First-principles data

formula; space group; method; result
CoPdSn₄; #123; DFT (r2SCAN); "unit-cell volume 125.6 Å³; number of atoms in the cell 6; volume per atom 20.93 Å³"
NbOI₂ (niobium oxide diiodide); #12; rev-vdW-DF2; "unit-cell volume 431.5 Å³; number of formula units Z 4"
VW; Cmmm; DFT-PBEsol; "unit-cell volume (Z = 2) 57.45 Å³; volume per atom 14.36 Å³"
pyrite FeS2; Pa-3; DFT (r2SCAN); "unit-cell volume 157.7 Å³; number of atoms in the cell 12; volume per atom 13.14 Å³"
Li₂CdSn; #216; optB88-vdW; "unit-cell volume (16 atoms) 320.8 Å³; volume per atom 20.05 Å³"
Ag₆NbF₁₂; #148; DFT (r2SCAN); "unit-cell volume (hexagonal axes, 57 atoms) 903.4 Å³; volume per atom 15.85 Å³"
MoSn₄; #121; PET-OMat-S (machine-learned potential); unit-cell volume (Z = 2) 246.1 Å³
LaAgAlSi₂; #107; hybrid DFT (HSE06); "unit-cell volume 200.3 Å³; number of formula units Z 2"
Nb₃CN₂; #71; DFT-PBE; "unit-cell volume 131.9 Å³; number of atoms in the cell 12"
Si₂CO₆; #21; DFT-PBEsol; unit-cell volume (18 atoms) 208.4 Å³
Ga₆NP₅; #21; DFT-PBE; "unit-cell volume 457.6 Å³; number of atoms in the cell 24"
NiInC; P42/mmc; DFT (r2SCAN); "unit-cell volume 85.86 Å³; number of formula units Z 2"
CsNaTa₂O₆; #123; DFT-PBEsol; "unit-cell volume 130.2 Å³; number of formula units Z 1; volume per atom 13.02 Å³"
IrV₃O₉; #15; r2SCAN+U; unit-cell volume (Z = 4) 798.7 Å³
SrZnAsH; P3m1; DFT (r2SCAN); "unit-cell volume 74.39 Å³; number of formula units Z 1; volume per atom 18.60 Å³"
CaPd₂PGe; #107; DFT-PBEsol; "unit-cell volume (10 atoms) 173.1 Å³; volume per atom 17.31 Å³"